First-principles data

Q: What does PBEsol give for Ag$_9$GaRu$_{10}$Sc$_{10}$Zr$_5$ in I4, no. 79?
A: The unit-cell volume (70 atoms) is 1192 Å³ and the volume per atom is 17.03 Å³.

Q: What does PBEsol give for OSe$_3$Te in P1, no. 1?
A: The unit-cell volume (Z = 2) is 239.1 Å³.

Task: estimate the PET-MAD-S 1.6 (machine-learned potential) result for AuMg$_2$Sr in Cmcm, no. 63.
Answer: unit-cell volume (16 atoms) 418.5 Å³

Q: What does PBE give for FeSi-type RuSi in P2$_1$3, no. 198?
A: The unit-cell volume (Z = 4) is 106.8 Å³.

Q: What does r2SCAN give for Ni$_{12}$Sn$_3$Zn in P4/mmm, no. 123?
A: The unit-cell volume (16 atoms) is 194.9 Å³.

Task: estimate the r2SCAN result for As$_4$CuMo$_4$ in I4/m, no. 87.
Answer: unit-cell volume 297.5 Å³ and number of atoms in the cell 18

Q: What does r2SCAN+rVV10 give for SeTeTi in P$\bar{3}$m1, no. 164?
A: The unit-cell volume is 150.2 Å³ and the number of atoms in the cell is 6.

Task: estimate the PBE result for Ti4CoAl7 in Imm2.
Answer: unit-cell volume (24 atoms) 368.9 Å³

Task: estimate the HSE06 result for Mg2Hg3Se3Te2 in R3m.
Answer: unit-cell volume (hexagonal axes) 920.3 Å³ and number of formula units Z 3

Task: estimate the MACE-MPA-0 (machine-learned potential) result for CGe$_2$Pb$_2$Sn in I$\bar{4}$m2, no. 119.
Answer: unit-cell volume (Z = 2) 313.6 Å³

Q: What does TM give for AuV in Pm$\bar{3}$m, no. 221?
A: The unit-cell volume (Z = 1) is 31.89 Å³.

Task: estimate the PBE+D3(BJ) result for trigonal ReW3S6Se2 in P3m1.
Answer: unit-cell volume (12 atoms) 215.6 Å³

Task: estimate the Stillinger-Weber (force field) result for CdZnSSe in P3m1.
Answer: unit-cell volume 190.4 Å³, number of atoms in the cell 8 and volume per atom 23.80 Å³

Q: What does PBE give for HfO$_4$Ti in Pmma, no. 51?
A: The unit-cell volume is 155.2 Å³ and the number of atoms in the cell is 12.

Q: What does PBEsol give for 2H delafossite CuGaO$_2$?
A: The unit-cell volume (8 atoms) is 87.07 Å³ and the volume per atom is 10.88 Å³.

Task: estimate the PBEsol result for HfTiN2 in P-6m2.
Answer: unit-cell volume 41.57 Å³ and number of formula units Z 1

Task: estimate the PET-OMAD-S (machine-learned potential) result for AlCTa$_2$ MAX phase.
Answer: unit-cell volume (Z = 2) 113.1 Å³ and volume per atom 14.14 Å³

Task: estimate the r2SCAN result for Ge$_4$ScZr in Pmmn, no. 59.
Answer: unit-cell volume 219.0 Å³, number of formula units Z 2 and volume per atom 18.25 Å³

Task: estimate the PBE result for In$_3$N$_4$Y in Cmmm, no. 65.
Answer: unit-cell volume (Z = 2) 215.8 Å³

Task: estimate the SevenNet-l3i5 (machine-learned potential) result for GeNiTi in Pnma, no. 62.
Answer: unit-cell volume 168.1 Å³ and number of atoms in the cell 12

Q: What does PBEsol give for Cu3Al2InO6 in C2/m?
A: The unit-cell volume (Z = 2) is 265.3 Å³.

Q: What does PBE give for MnFeCo in I4mm (remark: doubtful)?
A: The unit-cell volume (Z = 2) is 64.80 Å³.

Q: What does r2SCAN give for AuPd$_3$Sb$_6$Sn$_2$ in R$\bar{3}$, no. 148?
A: The unit-cell volume (hexagonal axes, Z = 3) is 853.8 Å³ and the volume per atom is 23.72 Å³.

Task: estimate the LDA result for CdF$_6$NaRb in P312, no. 149.
Answer: unit-cell volume (Z = 1) 154.9 Å³

Q: What does AM05+U give for AuCuIn$_2$Se$_4$ in I$\bar{4}$, no. 82?
A: The unit-cell volume is 412.0 Å³ and the number of atoms in the cell is 16.

Task: estimate the r2SCAN+D3(BJ) result for tetragonal ordered Ba0.5Ca0.5O10 in I4/mmm, no. 139.
Answer: unit-cell volume 667.6 Å³, number of atoms in the cell 44 and volume per atom 15.17 Å³

Task: estimate the PET-OMat-S (machine-learned potential) result for H$_5$KNa$_2$Zn in Immm, no. 71.
Answer: unit-cell volume 238.6 Å³ and number of atoms in the cell 18

Task: estimate the PET-OMat-S (machine-learned potential) result for As$_4$MgNi$_6$ in P$\bar{6}$m2, no. 187.
Answer: unit-cell volume (Z = 1) 150.4 Å³

Q: What does PBEsol give for Ge$_6$Nb$_5$Ti$_5$ in P$\bar{6}$, no. 174?
A: The unit-cell volume is 257.9 Å³ and the number of formula units Z is 1.

Task: estimate the PBE result for Ag$_2$NiPd in Pmmm, no. 47.
Answer: unit-cell volume (Z = 1) 61.69 Å³

Task: estimate the PBE result for HfS$_2$ in P4$_2$/nmc, no. 137.
Answer: unit-cell volume 122.0 Å³, number of formula units Z 2 and volume per atom 20.33 Å³

Task: estimate the r2SCAN+rVV10 result for AsCsMn$_2$Po in I4mm, no. 107.
Answer: unit-cell volume (Z = 2) 296.2 Å³